DFT-PBEsol gives trirutile ZnTa$_2$O$_6$ a G$_H$ of 84.75 GPa, an E$_{VRH}$ of 222.8 GPa, a second-order elastic constant C$_{11}$ of 251.5 GPa and a second-order elastic constant C$_{12}$ of 166.2 GPa. PET-OMat-S (machine-learned potential) gives BaPb$_2$S$_3$ (space group P$\bar{3}$m1) a G$_H$ of 25.99 GPa, an E$_{VRH}$ of 65.84 GPa, a second-order elastic constant C$_{11}$ of 79.68 GPa, a second-order elastic constant C$_{12}$ of 26.71 GPa, a second-order elastic constant C$_{13}$ of 35.47 GPa and a second-order elastic constant C$_{33}$ of 68.66 GPa. DFT-PBEsol gives Ca2TeF2 (space group P-3m1) a G$_H$ of 28.69 GPa, an E$_{VRH}$ of 72.93 GPa, a second-order elastic constant C$_{11}$ of 75.59 GPa, a second-order elastic constant C$_{12}$ of 30.38 GPa and a second-order elastic constant C$_{13}$ of 41.03 GPa. SevenNet-l3i5 (machine-learned potential) predicts that CaS$_3$ (space group Aea2) (remark: doubtful: it relaxed to a cell whose proportions differ from the given one's by over 8%) has a G$_H$ of 12.88 GPa, an E$_{VRH}$ of 34.29 GPa, a largest normal-mode wavenumber at the simulation cell's Brillouin-zone center of 461.9 cm-1, a Poisson's ratio from the Hill-averaged bulk and shear moduli of 0.332, a polycrystalline longitudinal sound velocity of 4.563 km s⁻¹ and a transverse acoustic velocity v$_T$ in polycrystalline form of 2.291 km s⁻¹. DFT-PBEsol gives LaAlWO6 (space group P312) a G$_H$ of 56.67 GPa, an E$_{VRH}$ of 150.9 GPa, a second-order elastic constant C$_{11}$ of 274.8 GPa, a second-order elastic constant C$_{12}$ of 128.3 GPa and a second-order elastic constant C$_{13}$ of 97.53 GPa. rev-vdW-DF2 predicts that OsO$_4$ (space group I$\bar{4}$2m) has a G$_H$ of 7.98 GPa, an E$_{VRH}$ of 19.38 GPa, a second-order elastic constant C$_{11}$ of 22.71 GPa, a second-order elastic constant C$_{12}$ of 0.79 GPa and a second-order elastic constant C$_{13}$ of 8.44 GPa. PET-OMAD-S (machine-learned potential) predicts that W2MoCr (space group Fm-3m) has a G$_H$ of 103.1 GPa, an E$_{VRH}$ of 274.8 GPa, a second-order elastic constant C$_{11}$ of 428.8 GPa, a second-order elastic constant C$_{12}$ of 196.1 GPa, a second-order elastic constant C$_{44}$ of 95.07 GPa and a Poisson's ratio from the Hill-averaged bulk and shear moduli of 0.333. PET-OMat-S (machine-learned potential) predicts that Hf$_3$GaC (space group Pm$\bar{3}$m) has a G$_H$ of 67.69 GPa, an E$_{VRH}$ of 175.6 GPa, a second-order elastic constant C$_{11}$ of 257.6 GPa, a second-order elastic constant C$_{12}$ of 87.30 GPa, a second-order elastic constant C$_{44}$ of 58.03 GPa and a Poisson's ratio from the Hill-averaged bulk and shear moduli of 0.297. EAM (force field) gives TiAgAl$_5$ (space group P4/mmm) a G$_H$ of 25.96 GPa, an E$_{VRH}$ of 70.72 GPa, a second-order elastic constant C$_{11}$ of 107.8 GPa, a second-order elastic constant C$_{12}$ of 71.42 GPa, a second-order elastic constant C$_{13}$ of 74.96 GPa and a second-order elastic constant C$_{33}$ of 112.5 GPa. EAM (force field) predicts that Mo$_2$Ag$_2$CoAl$_3$ (space group P4mm) has a G$_H$ of 33.68 GPa, an E$_{VRH}$ of 90.61 GPa, a second-order elastic constant C$_{11}$ of 128.4 GPa, a second-order elastic constant C$_{12}$ of 95.19 GPa, a second-order elastic constant C$_{13}$ of 81.50 GPa and a second-order elastic constant C$_{33}$ of 111.6 GPa. PET-OMat-S (machine-learned potential) predicts that La$_2$CeIn$_2$ (space group Immm) (remark: doubtful: it relaxed to a cell whose proportions differ from the given one's by over 8%) has a G$_H$ of 17.45 GPa, an E$_{VRH}$ of 45.23 GPa, a largest normal-mode wavenumber at the simulation cell's Brillouin-zone center of 135.8 cm-1, an energy relative to the composition-weighted average of La$_3$In$_2$ and Ce$_3$In$_2$ in their Immm forms of 32.98 meV/atom, a Poisson's ratio from the Hill-averaged bulk and shear moduli of 0.296 and a polycrystalline longitudinal sound velocity of 3.034 km s⁻¹. SevenNet-l3i5 (machine-learned potential) gives Ta2RhAl3 (space group P63/mmc) a G$_H$ of 59.29 GPa, an E$_{VRH}$ of 158.8 GPa, a second-order elastic constant C$_{11}$ of 240.0 GPa, a second-order elastic constant C$_{12}$ of 123.3 GPa, a second-order elastic constant C$_{13}$ of 118.9 GPa and a second-order elastic constant C$_{33}$ of 277.0 GPa. PET-OMat-S (machine-learned potential) predicts that BaTiP$_2$ (space group R$\bar{3}$m) has a G$_H$ of 38.85 GPa, an E$_{VRH}$ of 98.24 GPa, a second-order elastic constant C$_{11}$ of 110.1 GPa, a second-order elastic constant C$_{12}$ of 36.86 GPa, a second-order elastic constant C$_{13}$ of 51.44 GPa and a second-order elastic constant C$_{33}$ of 132.3 GPa. PET-OMat-S (machine-learned potential) gives Mg4CoPd2Ag (space group R-3m) (remark: not the ground state) a G$_H$ of 20.03 GPa, an E$_{VRH}$ of 55.40 GPa, a second-order elastic constant C$_{11}$ of 135.0 GPa, a second-order elastic constant C$_{12}$ of 59.38 GPa, a second-order elastic constant C$_{13}$ of 42.98 GPa and a second-order elastic constant C$_{33}$ of 147.7 GPa. PET-OMAD-S (machine-learned potential) gives LuSc$_3$CS$_3$ (space group Amm2) a G$_H$ of 68.75 GPa, an E$_{VRH}$ of 170.0 GPa, a largest normal-mode wavenumber at the simulation cell's Brillouin-zone center of 467.3 cm-1, an energy relative to the composition-weighted average of Sc$_4$CS$_3$ and Lu$_4$CS$_3$ in their Cmmm forms of 8.490 meV/atom, a Poisson's ratio from the Hill-averaged bulk and shear moduli of 0.237 and a polycrystalline longitudinal sound velocity of 6.147 km s⁻¹. DFT (LDA) gives Li$_2$CdZnSb$_2$ (space group R3m) a G$_H$ of 26.95 GPa, an E$_{VRH}$ of 68.49 GPa, a second-order elastic constant C$_{11}$ of 90.18 GPa, a second-order elastic constant C$_{12}$ of 30.95 GPa and a second-order elastic constant C$_{13}$ of 27.48 GPa. PET-OMat-S (machine-learned potential) gives Pt2CuIn (space group Pmmm) a G$_H$ of 54.33 GPa, an E$_{VRH}$ of 147.1 GPa, a ΔE relative to I4/mmm of 45.18 meV/atom, a Poisson's ratio from the Hill-averaged bulk and shear moduli of 0.354, a polycrystalline longitudinal sound velocity of 4.014 km s⁻¹ and a transverse acoustic velocity v$_T$ in polycrystalline form of 1.910 km s⁻¹. PET-OMat-S (machine-learned potential) predicts that NaBeAs (space group P4/nmm) has a G$_H$ of 30.01 GPa, an E$_{VRH}$ of 73.24 GPa, a second-order elastic constant C$_{11}$ of 110.8 GPa, a second-order elastic constant C$_{12}$ of 21.39 GPa, a second-order elastic constant C$_{13}$ of 21.45 GPa and a second-order elastic constant C$_{33}$ of 58.82 GPa. PET-OMAD-S (machine-learned potential) gives CaPdAgGa (space group R3m) a G$_H$ of 22.47 GPa, an E$_{VRH}$ of 59.02 GPa, a second-order elastic constant C$_{11}$ of 119.9 GPa, a second-order elastic constant C$_{12}$ of 70.59 GPa, a second-order elastic constant C$_{13}$ of 27.82 GPa and a second-order elastic constant C$_{33}$ of 51.00 GPa. rigid-ion Morse (force field) gives CaZrSn2O7 (space group C2) a G$_H$ of 23.70 GPa, an E$_{VRH}$ of 66.42 GPa, a Poisson's ratio from the Hill-averaged bulk and shear moduli of 0.402, a polycrystalline longitudinal sound velocity of 5.522 km s⁻¹, a transverse acoustic velocity v$_T$ in polycrystalline form of 2.240 km s⁻¹ and a θ$_D$ from the mean sound velocity of 303.8 K. PET-OMat-S (machine-learned potential) gives LiAlC2O6 (space group R-3) a G$_H$ of 48.28 GPa, an E$_{VRH}$ of 119.6 GPa, a second-order elastic constant C$_{11}$ of 233.1 GPa, a second-order elastic constant C$_{12}$ of 40.71 GPa, a second-order elastic constant C$_{13}$ of 16.50 GPa and a second-order elastic constant C$_{33}$ of 117.4 GPa. PET-MAD-S 1.6 (machine-learned potential) predicts that ScZrN2 (space group R-3m) has a G$_H$ of 157.4 GPa, an E$_{VRH}$ of 378.4 GPa, a second-order elastic constant C$_{11}$ of 416.1 GPa, a second-order elastic constant C$_{12}$ of 102.7 GPa, a second-order elastic constant C$_{13}$ of 116.4 GPa and a second-order elastic constant C$_{33}$ of 403.8 GPa. DFT-PBEsol predicts that K$_2$TlInCl$_8$ (space group I$\bar{4}$) has a G$_H$ of 5.22 GPa, an E$_{VRH}$ of 13.77 GPa, a largest normal-mode wavenumber at the simulation cell's Brillouin-zone center of 308.6 cm-1, an energy relative to the composition-weighted average of KTlCl$_4$ and KInCl$_4$ in their I41/a forms of 0.230 meV/atom, a Poisson's ratio from the Hill-averaged bulk and shear moduli of 0.319 and a polycrystalline longitudinal sound velocity of 2.498 km s⁻¹. DFT-PBEsol predicts that CsNa$_2$Bi (space group R$\bar{3}$m) has a G$_H$ of 7.97 GPa, an E$_{VRH}$ of 18.66 GPa, a second-order elastic constant C$_{11}$ of 37.47 GPa, a second-order elastic constant C$_{12}$ of 9.17 GPa, a second-order elastic constant C$_{13}$ of 2.68 GPa and a second-order elastic constant C$_{33}$ of 7.44 GPa. DFT-PBEsol predicts that ordered In$_{0.5}$Al$_{0.5}$Se (space group C2/c) has a G$_H$ of 13.36 GPa, an E$_{VRH}$ of 33.08 GPa, a Poisson's ratio from the Hill-averaged bulk and shear moduli of 0.238, a polycrystalline longitudinal sound velocity of 2.802 km s⁻¹, a transverse acoustic velocity v$_T$ in polycrystalline form of 1.642 km s⁻¹ and a θ$_D$ from the mean sound velocity of 185.1 K. PET-OMat-S (machine-learned potential) gives Fe$_5$AgPt$_3$Ni (space group Pmm2) a G$_H$ of 99.19 GPa, an E$_{VRH}$ of 233.1 GPa, a largest normal-mode wavenumber at the simulation cell's Brillouin-zone center of 255.1 cm-1, a Poisson's ratio from the Hill-averaged bulk and shear moduli of 0.175, a polycrystalline longitudinal sound velocity of 4.398 km s⁻¹ and a transverse acoustic velocity v$_T$ in polycrystalline form of 2.760 km s⁻¹. PET-OMAD-S (machine-learned potential) predicts that PbCd3Te4 (space group Cm) has a G$_H$ of 7.90 GPa, an E$_{VRH}$ of 21.51 GPa, a Poisson's ratio from the Hill-averaged bulk and shear moduli of 0.362, a polycrystalline longitudinal sound velocity of 2.394 km s⁻¹, a transverse acoustic velocity v$_T$ in polycrystalline form of 1.113 km s⁻¹ and a θ$_D$ from the mean sound velocity of 114.8 K. PET-OMat-S (machine-learned potential) gives CdGaSbSe (space group R3m) a G$_H$ of 20.15 GPa, an E$_{VRH}$ of 52.17 GPa, a second-order elastic constant C$_{11}$ of 72.14 GPa, a second-order elastic constant C$_{12}$ of 28.35 GPa, a second-order elastic constant C$_{13}$ of 24.33 GPa and a second-order elastic constant C$_{33}$ of 83.20 GPa. rev-vdW-DF2 predicts that As2S2Se (space group R-3m) has a G$_H$ of 27.97 GPa, an E$_{VRH}$ of 68.51 GPa, a second-order elastic constant C$_{11}$ of 116.2 GPa, a second-order elastic constant C$_{12}$ of 33.20 GPa and a second-order elastic constant C$_{13}$ of 21.02 GPa. MACE-MPA-0+D3(BJ) (machine-learned potential) predicts that Cs$_2$PbZn$_2$Te$_4$ (space group C2/m) has a G$_H$ of 12.41 GPa, an E$_{VRH}$ of 31.09 GPa, a Poisson's ratio from the Hill-averaged bulk and shear moduli of 0.253, a polycrystalline longitudinal sound velocity of 2.573 km s⁻¹, a transverse acoustic velocity v$_T$ in polycrystalline form of 1.480 km s⁻¹ and a θ$_D$ from the mean sound velocity of 147.8 K. MACE-MPA-0 (machine-learned potential) predicts that Hg$_2$SnGeP$_4$ (space group I$\bar{4}$) has a G$_H$ of 22.30 GPa, an E$_{VRH}$ of 60.13 GPa, a second-order elastic constant C$_{11}$ of 87.86 GPa, a second-order elastic constant C$_{12}$ of 57.09 GPa, a second-order elastic constant C$_{13}$ of 54.64 GPa and a second-order elastic constant C$_{33}$ of 86.10 GPa. MACE-MPA-0 (machine-learned potential) predicts that Y3IrZn2 (space group P4/mmm) has a G$_H$ of 35.81 GPa, an E$_{VRH}$ of 92.61 GPa, a second-order elastic constant C$_{11}$ of 120.5 GPa, a second-order elastic constant C$_{12}$ of 66.65 GPa, a second-order elastic constant C$_{13}$ of 55.06 GPa and a second-order elastic constant C$_{33}$ of 89.17 GPa.